First-principles data

r2SCAN+rVV10 gives Na2Rh(OH)6 (P-1, no. 2) a calculated density of 3.26 g/cm3, an energy relative to competing phases of 4 meV atom⁻¹ and a crystal binding energy relative to isolated atoms of 3.85 eV per atom.
r²SCAN predicts that LiBeBN2 (Cmme, no. 67) has a calculated density of 1.84 g/cm3, an energy relative to competing phases of 81 meV atom⁻¹ and a crystal binding energy relative to isolated atoms of 5.31 eV per atom.
r2SCAN+rVV10 predicts that RbK3S6 (Cm, no. 8) has a calculated density of 2.43 g/cm3, an energy relative to competing phases of -2 meV atom⁻¹ and a crystal binding energy relative to isolated atoms of 3.18 eV per atom.
r²SCAN gives ScB3C (Cmmm, no. 65) a calculated density of 3.01 g/cm3, an energy relative to competing phases of 184 meV atom⁻¹, a crystal binding energy relative to isolated atoms of 6.43 eV per atom and a DOS at the Fermi level of 0.21 per eV per atom.
r²SCAN predicts that cubic rubidium perchlorate has a calculated density of 2.78 g/cm3, an energy relative to competing phases of 53 meV atom⁻¹ and a crystal binding energy relative to isolated atoms of 2.94 eV per atom. In the lab, RbClO4 (Pnma) shows a density of 3.01 g/cm³.
GGA-PBEsol predicts that beryllium (P6_3/mmc, no. 194) has a calculated density of 1.904 g/cm3, an average nearest-neighbor distance of 2.204 Å, a unit-cell edge length a of 2.261 Å, a c lattice constant of 3.551 Å and a mean distance between the beryllium site and the 12 closest atoms of 2.232 Å. When it is measured, the density is 1850 kg/m³ (at STP) and a = 2.29, c = 3.58 Å (hexagonal).
r²SCAN predicts that BeHfO3 (R-3c, no. 167) has a calculated density of 7.49 g/cm3, an energy relative to competing phases of 125 meV atom⁻¹ and a crystal binding energy relative to isolated atoms of 7.08 eV per atom.
GGA-PBE gives Ba2NiCl6 (Fm-3m, no. 225) a calculated density of 4.00 g/cm3, an energy relative to competing phases of 70 meV atom⁻¹ and a crystal binding energy relative to isolated atoms of 3.81 eV per atom.
r²SCAN predicts that RbKPa2Si4O14 (Amm2, no. 38) has a calculated density of 4.09 g/cm3, an energy relative to competing phases of -9 meV atom⁻¹ and a crystal binding energy relative to isolated atoms of 6.51 eV per atom.
r²SCAN gives RbK7ZnSn (R3m, no. 160) a calculated density of 1.40 g/cm3, an energy relative to competing phases of 33 meV atom⁻¹, a crystal binding energy relative to isolated atoms of 1.21 eV per atom and a DOS at the Fermi level of 0.57 per eV per atom.
r²SCAN predicts that Zn4PTe2I (I-4) has a calculated density of 5.18 g/cm3, an energy relative to competing phases of 14 meV atom⁻¹ and a crystal binding energy relative to isolated atoms of 2.38 eV per atom.
r²SCAN gives Tl2IBr (P6_3/mmc, no. 194) a calculated density of 6.32 g/cm3, an energy relative to competing phases of 8 meV atom⁻¹ and a crystal binding energy relative to isolated atoms of 2.54 eV per atom.
r²SCAN gives MnCu2Be (Fm-3m, no. 225) a calculated density of 6.92 g/cm3, a crystal binding energy relative to isolated atoms of 3.70 eV per atom and a DOS at the Fermi level of 0.421 per eV per atom.
r²SCAN predicts that KBa2NPo (Cmcm, no. 63) has a calculated density of 5.17 g/cm3 and a crystal binding energy relative to isolated atoms of 3.39 eV per atom.
r²SCAN gives Li3PdSi (R3m, no. 160) a calculated density of 3.70 g/cm3, an energy relative to competing phases of -37 meV atom⁻¹ and a DOS at the Fermi level of 0.16 per eV per atom.
GGA-PBEsol predicts that BeTaSi (P63/mmc) has a calculated density of 9.577 g/cm3, an average nearest-neighbor distance of 2.297 Å, a unit-cell edge length a of 3.655 Å, a c lattice constant of 6.535 Å and a mean distance between the tantalum site and the 12 closest atoms of 2.669 Å.